Computed values

## Sr2VN3 in C2/c
r2SCAN+SOC results
intrinsic S(900 K) along the σ_max axis: -548 μV/K
intrinsic thermopower along the third most conductive direction at 900 K: 158 μV/K

## gudmundite (FeSbS)
r2SCAN+SOC results
remark: The undoped crystal's own electrons and holes change the coefficient by 10 μV/K or more up to 10¹⁸ per cm³ at 600 K and up to 10²⁰ at 900 K, and the second set's often at heavier doping and lower temperature too. Those values, of which some even have their sign reversed, hang on the gap, and on giving electrons and holes the same relaxation time. r2SCAN usually makes a gap too narrow
intrinsic S(600 K) along the σ_max axis: -148 μV/K
intrinsic S(900 K) along the σ_max axis: -143 μV/K
undoped Seebeck coefficient along the second-best conducting direction at 600 K: 115 μV/K
undoped Seebeck coefficient along the second-best conducting direction at 900 K: -20 μV/K
intrinsic thermopower along the third most conductive direction at 600 K: -70 μV/K
intrinsic thermopower along the third most conductive direction at 900 K: -236 μV/K

## Zr2FePdSb2 in I-42d, No. 122
r2SCAN+SOC results
remark: The undoped crystal's own electrons and holes change the coefficient by 10 μV/K or more up to 10¹⁸ per cm³ at 600 K and up to 10¹⁹ at 900 K, and the second set's often at heavier doping and lower temperature too. Those values, of which some even have their sign reversed, hang on the gap, and on giving electrons and holes the same relaxation time. HSE06 gives these bands a gap of 1.12 eV
Seebeck coefficient at zero doping and T = 600 K: -143 μV/K
Seebeck coefficient at zero doping and T = 900 K: -99 μV/K

## Ba2Ca3Bi4 in P21/c, No. 14
r2SCAN+SOC results
remark: The undoped crystal's own electrons and holes change the coefficient by 10 μV/K or more up to 10¹⁸ per cm³ at 300 K, up to 10¹⁹ at 600 K and up to 10²⁰ at 900 K, and the second set's often at heavier doping and lower temperature too. Those values hang on the gap, and on giving electrons and holes the same relaxation time. r2SCAN usually makes a gap too narrow. HSE06 gives these bands a gap of 0.31 eV
intrinsic thermopower along the third most conductive direction at 300 K: -1 μV/K
intrinsic thermopower along the third most conductive direction at 600 K: -77 μV/K
intrinsic thermopower along the third most conductive direction at 900 K: -99 μV/K

## SiAsS in P-1
r2SCAN+SOC results
intrinsic S(900 K) along the σ_max axis: -359 μV/K
undoped Seebeck coefficient along the second-best conducting direction at 900 K: -6 μV/K
intrinsic thermopower along the third most conductive direction at 900 K: -159 μV/K

## YAgSn in P63mc
HSE06+SOC results
Seebeck coefficient at zero doping and T = 300 K: -13 μV/K
Seebeck coefficient at zero doping and T = 600 K: -23 μV/K
Seebeck coefficient at zero doping and T = 900 K: -28 μV/K

## MgInGaTe4 in I-4, No. 82
r2SCAN+SOC results
Seebeck coefficient Sa of the undoped material at 900 K: -157 μV/K
intrinsic c-axis thermopower at 900 K: 192 μV/K

## Zn2VN3 in Cmc21
r2SCAN+SOC results
Seebeck coefficient Sa of the undoped material at 900 K: 194 μV/K
Sb (undoped, 900 K): -215 μV/K
intrinsic c-axis thermopower at 900 K: -516 μV/K

## Sn2S3 in P21/m, No. 11
HSE06+SOC results
intrinsic S(600 K) along the σ_max axis: 439 μV/K
intrinsic S(900 K) along the σ_max axis: 185 μV/K
undoped Seebeck coefficient along the second-best conducting direction at 600 K: -261 μV/K
undoped Seebeck coefficient along the second-best conducting direction at 900 K: -223 μV/K
intrinsic thermopower along the third most conductive direction at 600 K: -847 μV/K
intrinsic thermopower along the third most conductive direction at 900 K: -533 μV/K

## BaAu2Se2 in I41/amd, No. 141
r2SCAN+SOC results
Seebeck coefficient at zero doping and T = 900 K: -381 μV/K

## Na2CuAs in Cmcm
r2SCAN+SOC results
remark: The undoped crystal's own electrons and holes change the coefficient by 10 μV/K or more up to 10¹⁹ per cm³ at 900 K, and the second set's often at heavier doping and lower temperature too. Those values hang on the gap, and on giving electrons and holes the same relaxation time. r2SCAN usually makes a gap too narrow. HSE06 gives these bands a gap of 1.27 eV
Seebeck coefficient at zero doping and T = 600 K: -320 μV/K
Seebeck coefficient at zero doping and T = 900 K: -254 μV/K

## Zr3Al4C6 in R-3m, No. 166
HSE06+SOC results
Seebeck coefficient Sa of the undoped material at 300 K: -1 μV/K
Seebeck coefficient Sa of the undoped material at 600 K: -1 μV/K
Seebeck coefficient Sa of the undoped material at 900 K: -1 μV/K
intrinsic c-axis thermopower at 600 K: -12 μV/K

## MgHgS2 in P-4m2, No. 115
r2SCAN+SOC results
Seebeck coefficient Sa of the undoped material at 900 K: -574 μV/K
intrinsic c-axis thermopower at 900 K: -644 μV/K

## Sc3AsTe3 in P21/m
r2SCAN+SOC results
remark: The undoped crystal's own electrons and holes change the coefficient by 10 μV/K or more up to 10²⁰ per cm³ at 300 K, up to 10²¹ at 600 K and up to 10²¹ at 900 K, and the second set's often at heavier doping and lower temperature too. Those values, of which some even have their sign reversed, hang on the overlap, and on giving electrons and holes the same relaxation time. r2SCAN can close a real gap
Seebeck coefficient at zero doping and T = 300 K: -7 μV/K
Seebeck coefficient at zero doping and T = 600 K: -16 μV/K
Seebeck coefficient at zero doping and T = 900 K: -22 μV/K

## AuP in Imma, No. 74
r2SCAN+SOC results
remark: The undoped crystal's own electrons and holes change the coefficient by 10 μV/K or more up to 10¹⁸ per cm³ at 600 K and up to 10¹⁹ at 900 K, and the second set's often at heavier doping and lower temperature too. Those values hang on the gap, and on giving electrons and holes the same relaxation time. r2SCAN usually makes a gap too narrow. HSE06 gives these bands a gap of 1.19 eV
Seebeck coefficient at zero doping and T = 600 K: -282 μV/K
Seebeck coefficient at zero doping and T = 900 K: -198 μV/K

## skutterudite IrSb3
HSE06+SOC results
Seebeck coefficient at zero doping and T = 600 K: 388 μV/K
Seebeck coefficient at zero doping and T = 900 K: 298 μV/K

## TeSeO in P21/m, No. 11
r2SCAN+SOC results
intrinsic S(900 K) along the σ_max axis: -740 μV/K
undoped Seebeck coefficient along the second-best conducting direction at 900 K: -386 μV/K
intrinsic thermopower along the third most conductive direction at 900 K: 462 μV/K

## Zr2NiRuBi2 in I-42d, No. 122
HSE06+SOC results
Seebeck coefficient at zero doping and T = 600 K: -20 μV/K
Seebeck coefficient at zero doping and T = 900 K: -31 μV/K

## CaAgAs in P-62m, No. 189
r2SCAN+SOC results
remark: The undoped crystal's own electrons and holes change the coefficient by 10 μV/K or more up to 10¹⁸ per cm³ at 300 K, up to 10¹⁹ at 600 K and up to 10¹⁹ at 900 K, and the second set's often at heavier doping and lower temperature too. Those values hang on the gap, and on giving electrons and holes the same relaxation time. r2SCAN usually makes a gap too narrow. HSE06 gives these bands a gap of 0.07 eV
Seebeck coefficient Sa of the undoped material at 300 K: 33 μV/K
Seebeck coefficient Sa of the undoped material at 600 K: 13 μV/K
Seebeck coefficient Sa of the undoped material at 900 K: -5 μV/K
intrinsic c-axis thermopower at 300 K: 40 μV/K
intrinsic c-axis thermopower at 600 K: 49 μV/K
intrinsic c-axis thermopower at 900 K: 56 μV/K

## RhIn3 in P42/mnm, No. 136
HSE06+SOC results
Seebeck coefficient at zero doping and T = 300 K: -2 μV/K
Seebeck coefficient at zero doping and T = 600 K: -4 μV/K
Seebeck coefficient at zero doping and T = 900 K: -10 μV/K

## SrCa2As2 in P-3m1, No. 164
r2SCAN+SOC results
Seebeck coefficient at zero doping and T = 900 K: -517 μV/K

## BaCuSb in P63/mmc
r2SCAN+SOC results
remark: The undoped crystal's own electrons and holes change the coefficient by 10 μV/K or more up to 10²⁰ per cm³ at 300 K, up to 10²⁰ at 600 K and up to 10²⁰ at 900 K, and the second set's often at heavier doping and lower temperature too. Those values, of which some even have their sign reversed, hang on the overlap, and on giving electrons and holes the same relaxation time. r2SCAN can close a real gap. HSE06 gives these bands no gap
Seebeck coefficient Sa of the undoped material at 300 K: -10 μV/K
Seebeck coefficient Sa of the undoped material at 600 K: 3 μV/K
Seebeck coefficient Sa of the undoped material at 900 K: 12 μV/K
intrinsic c-axis thermopower at 300 K: -54 μV/K
intrinsic c-axis thermopower at 600 K: -63 μV/K
intrinsic c-axis thermopower at 900 K: -64 μV/K

## Ca2Ir2Si in C2/c, No. 15
r2SCAN+SOC results
remark: The undoped crystal's own electrons and holes change the coefficient by 10 μV/K or more up to 10²¹ per cm³ at 300 K, up to 10²¹ at 600 K and up to 10²¹ at 900 K, and the second set's often at heavier doping and lower temperature too. Those values, of which some even have their sign reversed, hang on the overlap, and on giving electrons and holes the same relaxation time. HSE06 gives these bands no gap
intrinsic S(300 K) along the σ_max axis: -13 μV/K
intrinsic S(600 K) along the σ_max axis: -23 μV/K
intrinsic S(900 K) along the σ_max axis: -30 μV/K
undoped Seebeck coefficient along the second-best conducting direction at 300 K: 1 μV/K
undoped Seebeck coefficient along the second-best conducting direction at 600 K: 2 μV/K
undoped Seebeck coefficient along the second-best conducting direction at 900 K: 6 μV/K

## kesterite Cu2ZnSnS4
HSE06+SOC results
Seebeck coefficient at zero doping and T = 900 K: -382 μV/K

## ZnInGeAs3 in Cm, No. 8
r2SCAN+SOC results
remark: The undoped crystal's own electrons and holes change the coefficient by 10 μV/K or more up to 10¹⁹ per cm³ at 300 K, up to 10¹⁹ at 600 K and up to 10²⁰ at 900 K, and the second set's often at heavier doping and lower temperature too. Those values, of which some even have their sign reversed, hang on the gap, and on giving electrons and holes the same relaxation time. r2SCAN usually makes a gap too narrow. HSE06 gives these bands a gap of 0.25 eV
intrinsic thermopower along the third most conductive direction at 300 K: -136 μV/K
intrinsic thermopower along the third most conductive direction at 600 K: -136 μV/K
intrinsic thermopower along the third most conductive direction at 900 K: -89 μV/K

## SrCaMgSbP in Cmc21
r2SCAN+SOC results
remark: The undoped crystal's own electrons and holes change the coefficient by 10 μV/K or more up to 10¹⁸ per cm³ at 900 K, and the second set's often at heavier doping and lower temperature too. Those values hang on the gap, and on giving electrons and holes the same relaxation time. r2SCAN usually makes a gap too narrow. HSE06 gives these bands a gap of 1.39 eV
Seebeck coefficient at zero doping and T = 600 K: -310 μV/K
Seebeck coefficient at zero doping and T = 900 K: -217 μV/K

## Ba2Cu2HfSe5 in C2/m, No. 12
r2SCAN+SOC results
remark: The undoped crystal's own electrons and holes change the coefficient by 10 μV/K or more up to 10¹⁸ per cm³ at 300 K, up to 10¹⁹ at 600 K and up to 10²⁰ at 900 K, and the second set's often at heavier doping and lower temperature too. Those values, of which some even have their sign reversed, hang on the gap, and on giving electrons and holes the same relaxation time. r2SCAN usually makes a gap too narrow. HSE06 gives these bands a gap of 0.67 eV
Seebeck coefficient at zero doping and T = 300 K: -92 μV/K
Seebeck coefficient at zero doping and T = 600 K: -82 μV/K
Seebeck coefficient at zero doping and T = 900 K: -70 μV/K

## InGa5As4 in R3m, No. 160
HSE06+SOC results
Seebeck coefficient at zero doping and T = 300 K: 0 μV/K
Seebeck coefficient at zero doping and T = 900 K: -1 μV/K

## Ba2TeSe in Pmmn, No. 59
r2SCAN+SOC results
Seebeck coefficient Sa of the undoped material at 900 K: -546 μV/K
Sb (undoped, 900 K): -249 μV/K
intrinsic c-axis thermopower at 900 K: -695 μV/K

## Cd2GeAs4 in Pnma, No. 62
HSE06+SOC results
Seebeck coefficient at zero doping and T = 600 K: -318 μV/K
Seebeck coefficient at zero doping and T = 900 K: -207 μV/K

## GeAs4Se7 in P-3m1
HSE06+SOC results
Seebeck coefficient Sa of the undoped material at 600 K: -289 μV/K
Seebeck coefficient Sa of the undoped material at 900 K: -186 μV/K

## GaSiTe in R-3m, No. 166
r2SCAN+SOC results
remark: The undoped crystal's own electrons and holes change the coefficient by 10 μV/K or more up to 10¹⁸ per cm³ at 900 K, and the second set's often at heavier doping and lower temperature too. Those values hang on the gap, and on giving electrons and holes the same relaxation time. r2SCAN usually makes a gap too narrow. HSE06 gives these bands a gap of 1.08 eV
Seebeck coefficient Sa of the undoped material at 600 K: -430 μV/K
Seebeck coefficient Sa of the undoped material at 900 K: -343 μV/K
intrinsic c-axis thermopower at 600 K: 324 μV/K
intrinsic c-axis thermopower at 900 K: 278 μV/K